Calculated properties

MgMn<sub>5</sub>Te<sub>6</sub> (P3m1) | PBEsol+SOC | largest atomic spin magnetic moment 4.346 Bohr magnetons | largest orbital moment magnitude on any atom 0.021 Bohr magnetons
MgRuGa (Pmmm) | PET-OMat-S (machine-learned potential) | min. optical phonon freq. at Γ (imag. as negative) 143.3 1/cm
zinc blende ZnSe, r2SCAN-optimized structure | LC-ωPBE | calculated smallest direct band-gap energy E<sub>g</sub>,dir 6.95 eV [lab value: band gap = 2.7 eV (p-type)]
Ga2TeSe4 (I4/m), S on Se's site, in the growth that favours it most | r2SCAN+rVV10 with HSE06 band edges | defect formation energy E^f for a mid-gap Fermi level 0.11 eV
Li<sub>8</sub>PoO<sub>6</sub> (R-3) | DFT (r2SCAN) | energy above hull (E<sub>hull</sub>) 17 meV/atom | cohesive energy (E<sub>coh</sub>) 3.95 eV atom⁻¹ | mass per unit volume 4.15 g/cm^3 | formation energy with SOC -1.782 eV atom⁻¹
Sr<sub>2</sub>Ru<sub>3</sub>O<sub>10</sub>(100) contact on AlGa<sub>3</sub>N<sub>4</sub>(010) [wurtzite (11-20)] | r2SCAN+rVV10 with HSE06 band edges (remark: this method failed a lab check: a barrier's change between two metals on one substrate) | E<sub>c</sub> − E<sub>F</sub> at the interface 2.72 eV | E<sub>F</sub> − E<sub>v</sub> at the interface 1.01 eV
K2LiZnBr5 (Cmc21) | r2SCAN+rVV10 | volume per atom 28.4 Å3/atom
AuS (gold monosulfide) (C2/c) | DFT (r2SCAN) | volume per atom 20.3 Å3/atom